First-principles data

ScGaAl [Pnma, orthorhombic] by r²SCAN -> electrons per atom (filled shells, Sc 3d) 1.9, band centre from the Fermi level (filled shells, Sc 3d) -1.65 eV, electrons per atom (filled shells, Ga 4s) 1.1, band centre from the Fermi level (filled shells, Ga 4s) -7.04 eV, electrons per atom (filled shells, Ga 4p) 2.6, band centre from the Fermi level (filled shells, Ga 4p) -3.08 eV
CoFe2V3(PO4)6 [P1, triclinic] by r2SCAN+U -> electrons per atom (filled shells, Co 3d) 7.1, band centre from the valence band top (filled shells, Co 3d) -2.19 eV, electrons per atom (filled shells, Fe 3d) 6.1, band centre from the valence band top (filled shells, Fe 3d) -3.59 eV, electrons per atom (filled shells, V 3d) 2.9, band centre from the valence band top (filled shells, V 3d) -4.22 eV
ZrTi2Ni6 [P-1] by r²SCAN -> electrons per atom (filled shells, Zr 4d) 3.3, band centre from the Fermi level (filled shells, Zr 4d) -2.55 eV, electrons per atom (filled shells, Ti 3d) 2.9, band centre from the Fermi level (filled shells, Ti 3d) -2.12 eV, electrons per atom (filled shells, Ni 3d) 8.9, band centre from the Fermi level (filled shells, Ni 3d) -1.80 eV
Sr2HfTaO6 [Fm-3m, cubic] by r²SCAN -> electrons per atom (filled shells, Hf 5d) 2.0, band centre from the Fermi level (filled shells, Hf 5d) -6.84 eV, electrons per atom (filled shells, Ta 5d) 2.7, band centre from the Fermi level (filled shells, Ta 5d) -6.79 eV, electrons per atom (filled shells, O 2p) 5.1, band centre from the Fermi level (filled shells, O 2p) -6.65 eV
VWIr6 [P4/mmm, tetragonal] by r²SCAN -> electrons per atom (filled shells, V 3d) 3.8, band centre from the Fermi level (filled shells, V 3d) -2.89 eV, electrons per atom (filled shells, W 5d) 4.8, band centre from the Fermi level (filled shells, W 5d) -4.29 eV, electrons per atom (filled shells, Ir 5d) 7.9, band centre from the Fermi level (filled shells, Ir 5d) -4.04 eV
Na3Gd(PO4)2 [P-1] by r²SCAN -> electrons per atom (filled shells, Gd 5d) 1.1, band centre from the valence band top (filled shells, Gd 5d) -3.35 eV, electrons per atom (filled shells, Gd 4f) 7.1, band centre from the valence band top (filled shells, Gd 4f) -2.47 eV, electrons per atom (filled shells, P 3p) 1.1, band centre from the valence band top (filled shells, P 3p) -4.82 eV
InAl2Ge2 [P-3m1] by r²SCAN -> electrons per atom (filled shells, Ge 4s) 1.3, band centre from the Fermi level (filled shells, Ge 4s) -8.55 eV, electrons per atom (filled shells, Ge 4p) 3.1, band centre from the Fermi level (filled shells, Ge 4p) -3.22 eV
Ir2NbGa [P4/mmm, tetragonal] by r²SCAN -> electrons per atom (filled shells, Ga 4p) 2.3, band centre from the Fermi level (filled shells, Ga 4p) -4.90 eV
C32H28F6N8O4Zn [P-1] by r2SCAN+rVV10 -> electrons per atom (filled shells, N 2p) 3.4, band centre from the valence band top (filled shells, N 2p) -4.47 eV, electrons per atom (filled shells, H 1s) 0.7, band centre from the valence band top (filled shells, H 1s) -5.73 eV, electrons per atom (filled shells, F 2p) 5.1, band centre from the valence band top (filled shells, F 2p) -5.90 eV
NaV(HPO4)2 [C2/c, monoclinic] by r2SCAN+U -> electrons per atom (filled shells, V 3d) 3.1, band centre from the valence band top (filled shells, V 3d) -2.18 eV, electrons per atom (filled shells, H 1s) 0.4, band centre from the valence band top (filled shells, H 1s) -9.23 eV, electrons per atom (filled shells, P 3p) 1.1, band centre from the valence band top (filled shells, P 3p) -6.83 eV
MoSbO5 [P21/c, monoclinic] by r2SCAN+U -> electrons per atom (filled shells, Mo 4d) 3.5, band centre from the valence band top (filled shells, Mo 4d) -4.23 eV, electrons per atom (filled shells, Sb 5s) 0.6, band centre from the valence band top (filled shells, Sb 5s) -9.24 eV, electrons per atom (filled shells, Sb 5p) 1.0, band centre from the valence band top (filled shells, Sb 5p) -5.93 eV
Cs2YNpO6 [R-3m] by r²SCAN -> electrons per atom (filled shells, Cs 5p) 5.9, band centre from the valence band top (filled shells, Cs 5p) -6.81 eV, electrons per atom (filled shells, Y 4d) 1.2, band centre from the valence band top (filled shells, Y 4d) -2.70 eV, electrons per atom (filled shells, Np 6d) 1.7, band centre from the valence band top (filled shells, Np 6d) -3.32 eV
Ce3NS3 [Pnma] by r²SCAN -> electrons per atom (filled shells, Ce 5d) 1.4, band centre from the Fermi level (filled shells, Ce 5d) -3.73 eV, electrons per atom (filled shells, Ce 4f) 1.2, band centre from the Fermi level (filled shells, Ce 4f) -0.54 eV, electrons per atom (filled shells, N 2p) 3.8, band centre from the Fermi level (filled shells, N 2p) -2.79 eV
layered perovskite Li2La2Ti3O10 by r²SCAN -> electrons per atom (filled shells, O 2p) 4.9, band centre from the valence band top (filled shells, O 2p) -2.09 eV
Ba4Lu6O13 [Iba2, orthorhombic] by r²SCAN -> electrons per atom (filled shells, Ba 5p) 5.9, band centre from the valence band top (filled shells, Ba 5p) -11.67 eV, electrons per atom (filled shells, Lu 5d) 1.3, band centre from the valence band top (filled shells, Lu 5d) -3.15 eV, electrons per atom (filled shells, Lu 4f) 14, band centre from the valence band top (filled shells, Lu 4f) -2.65 eV
Sr2YRh4Sn3 [P-4m2, tetragonal] by r²SCAN -> electrons per atom (filled shells, Y 4d) 2.1, band centre from the Fermi level (filled shells, Y 4d) -2.45 eV, electrons per atom (filled shells, Rh 4d) 8.6, band centre from the Fermi level (filled shells, Rh 4d) -2.31 eV, electrons per atom (filled shells, Sn 5s) 1.4, band centre from the Fermi level (filled shells, Sn 5s) -7.90 eV
TiIrAuZn [P4mm, tetragonal] by r²SCAN -> electrons per atom (filled shells, Ti 3d) 2.9, band centre from the Fermi level (filled shells, Ti 3d) -2.58 eV, electrons per atom (filled shells, Ir 5d) 8.1, band centre from the Fermi level (filled shells, Ir 5d) -3.35 eV, electrons per atom (filled shells, Au 5d) 9.7, band centre from the Fermi level (filled shells, Au 5d) -5.17 eV
Ag8ZnGa6 [R-3, rhombohedral] by r²SCAN -> electrons per atom (filled shells, Ag 4d) 9.8, band centre from the Fermi level (filled shells, Ag 4d) -5.18 eV, electrons per atom (filled shells, Zn 3d) 10, band centre from the Fermi level (filled shells, Zn 3d) -7.54 eV, electrons per atom (filled shells, Ga 4s) 1.3, band centre from the Fermi level (filled shells, Ga 4s) -6.33 eV
ZnSnF4 [P1, triclinic] by r²SCAN -> electrons per atom (filled shells, Zn 3d) 10, band centre from the valence band top (filled shells, Zn 3d) -4.21 eV, electrons per atom (filled shells, Sn 5s) 1.7, band centre from the valence band top (filled shells, Sn 5s) -3.32 eV, electrons per atom (filled shells, Sn 5p) 0.9, band centre from the valence band top (filled shells, Sn 5p) -3.47 eV
Sc2GaAs [Cmcm] by r²SCAN -> electrons per atom (filled shells, Sc 3d) 1.8, band centre from the Fermi level (filled shells, Sc 3d) -2.10 eV, electrons per atom (filled shells, Ga 4s) 1.1, band centre from the Fermi level (filled shells, Ga 4s) -6.44 eV, electrons per atom (filled shells, Ga 4p) 2.6, band centre from the Fermi level (filled shells, Ga 4p) -2.23 eV
CuZnGa3 [C2/m, monoclinic] by r²SCAN -> electrons per atom (filled shells, Cu 3d) 9.7, band centre from the Fermi level (filled shells, Cu 3d) -3.90 eV, electrons per atom (filled shells, Zn 3d) 10, band centre from the Fermi level (filled shells, Zn 3d) -7.66 eV, electrons per atom (filled shells, Ga 4s) 1.2, band centre from the Fermi level (filled shells, Ga 4s) -6.11 eV
BaNiIrGe2 [I-4m2, tetragonal] by r²SCAN -> electrons per atom (filled shells, Ba 5p) 6.0, band centre from the Fermi level (filled shells, Ba 5p) -14.16 eV, electrons per atom (filled shells, Ni 3d) 8.9, band centre from the Fermi level (filled shells, Ni 3d) -2.26 eV, electrons per atom (filled shells, Ir 5d) 8.1, band centre from the Fermi level (filled shells, Ir 5d) -3.46 eV
LaPd2Ag [R-3m] by r²SCAN -> electrons per atom (filled shells, La 5d) 1.9, band centre from the Fermi level (filled shells, La 5d) -2.51 eV, electrons per atom (filled shells, La 4f) 0.2, band centre from the Fermi level (filled shells, La 4f) -2.40 eV, electrons per atom (filled shells, Pd 4d) 9.4, band centre from the Fermi level (filled shells, Pd 4d) -2.79 eV
Zr8Cu3Zn [P4/mmm, tetragonal] by r²SCAN -> electrons per atom (filled shells, Zr 4d) 3.2, band centre from the Fermi level (filled shells, Zr 4d) -1.69 eV, electrons per atom (filled shells, Cu 3d) 9.7, band centre from the Fermi level (filled shells, Cu 3d) -3.49 eV, electrons per atom (filled shells, Zn 3d) 9.9, band centre from the Fermi level (filled shells, Zn 3d) -7.43 eV